Simulation summary

PtHg2 (space group P4/mmm), (100) surface, ending in half a plane of Hg over PtHg | r²SCAN | outer atoms move out from slab middle (Hg) 0.20 Å
Mg₂Sn₃O₈(21-30) (space group P6₃mc, hexagonal), terminated by O over half a plane of O and Sn₂O₂ | r²SCAN | outer atoms move out from slab middle (O) 0.04 Å
Zn₂GeO₄(11-20) (space group R-3, rhombohedral), terminated by O over 2 O | r²SCAN | outer atoms move out from slab middle (O) -0.10 Å
SrZrAs₂(10-11) (space group R-3m, rhombohedral), terminated by half a plane of Sr over As | r2SCAN+rVV10 | outer atoms move out from slab middle (Sr) 0.02 Å
TlAgO2 (space group R-3m), (0001) surface, ending in half a plane of Ag over O | r²SCAN | outer atoms move out from slab middle (Ag) -0.68 Å
CoAs₂(001) (space group Pnnm, orthorhombic), terminated by CoAs₂ over CoAs₂ | r²SCAN | outer atoms move out from slab middle (Co) -0.26 Å | outer atoms move out from slab middle (As) -0.06 Å
Mg₂Rh₅GeB₂(100) (space group P4/mbm, tetragonal), terminated by Rh over Mg | r²SCAN | outer atoms move out from slab middle (Rh) -0.15 Å
HfZr₃O₈(102) (space group P-1, triclinic), terminated by 4 O over 2 O | r²SCAN | outer atoms move out from slab middle (O) -0.08 Å